First-principles data

According to r2SCAN+U, monoclinic Cr3 K1 O8 [C2/m] has a Curie Weiss temperature of -8.7 K. According to r2SCAN, tetragonal Ba3 Ir1 O6 [P4/mnc] has a Curie Weiss temperature of -154 K. According to r2SCAN, monoclinic Cr1 In2 S6 Zr2 [C2/m] has a Curie Weiss temperature of 0.73 K. According to r2SCAN+U, hexagonal Fe1 H2 O6 P2 Rb1 [P6$_{3}$mc] has a Curie Weiss temperature of -54 K.